First-principles data

1. Ag5In2Ga2 [C2/m]: r2SCAN meta-GGA elastic constant (C11) 93.2 GPa, elastic constant (C12) 63.6 GPa, elastic constant (C13) 61.8 GPa, elastic constant (C22) 116 GPa, elastic constant (C23) 64.0 GPa, elastic constant (C33) 110 GPa
2. AuMnAgO₄ [Imma]: r2SCAN+U elastic constant (C44) 23.1 GPa, elastic constant (C55) 47.2 GPa, elastic constant (C66) 10.5 GPa
3. Sc₆Te₂S [C2/m]: r2SCAN meta-GGA elastic constant (C11) 108 GPa, elastic constant (C12) 53.7 GPa, elastic constant (C13) 50.5 GPa, elastic constant (C22) 136 GPa, elastic constant (C23) 54.0 GPa, elastic constant (C33) 141 GPa
4. CHF₂KO₄S₂ [P2₁/c]: r2SCAN+rVV10 elastic constant (C44) 8.8 GPa, elastic constant (C55) 13.4 GPa, elastic constant (C66) 10.5 GPa, elastic constant (C15) 1.6 GPa, elastic constant (C25) -1.0 GPa, elastic constant (C35) -5.9 GPa
5. Ba4Ir2CuZn [P-6m2]: r2SCAN+rVV10 elastic constant (C11) 63.4 GPa, elastic constant (C12) 34.1 GPa, elastic constant (C13) 7.1 GPa, elastic constant (C33) 25.7 GPa, elastic constant (C44) 1.1 GPa
6. Zr3Ni4Sb2As2 [I-42m]: r2SCAN meta-GGA elastic constant (C11) 222 GPa, elastic constant (C12) 68.9 GPa, elastic constant (C13) 76.8 GPa, elastic constant (C33) 207 GPa, elastic constant (C44) 63.6 GPa, elastic constant (C66) 67.0 GPa
7. CdLiKS₂ [P3m1]: r2SCAN meta-GGA elastic constant (C11) 68.4 GPa, elastic constant (C12) 25.1 GPa, elastic constant (C13) 21.9 GPa, elastic constant (C33) 58.6 GPa, elastic constant (C44) 22.3 GPa, elastic constant (C14) 5.0 GPa
8. NbAsSe5 [P21/m]: r2SCAN+rVV10 elastic constant (C11) 53.9 GPa, elastic constant (C12) 19.0 GPa, elastic constant (C13) 10.6 GPa, elastic constant (C22) 114 GPa, elastic constant (C23) 12.4 GPa, elastic constant (C33) 67.1 GPa
9. AlPtPdMn [F4̄3m]: r2SCAN meta-GGA elastic constant (C11) 178 GPa, elastic constant (C12) 170 GPa, elastic constant (C44) 89.1 GPa
10. Rb2AgNbSe4 [Fddd]: r2SCAN+rVV10 elastic constant (C44) 4.3 GPa, elastic constant (C55) 6.2 GPa, elastic constant (C66) 12.1 GPa
11. Zn₂AgMgSc₄ [R3̄m]: r2SCAN meta-GGA elastic constant (C11) 138 GPa, elastic constant (C12) 48.6 GPa, elastic constant (C13) 34.4 GPa, elastic constant (C33) 154 GPa, elastic constant (C44) 33.8 GPa, elastic constant (C14) -16.6 GPa
12. Ti₄GeSi₃ [P2₁/m]: r2SCAN meta-GGA elastic constant (C44) 147 GPa, elastic constant (C55) 94.5 GPa, elastic constant (C66) 89.5 GPa, elastic constant (C15) 1.5 GPa, elastic constant (C25) 0.2 GPa, elastic constant (C35) 1.2 GPa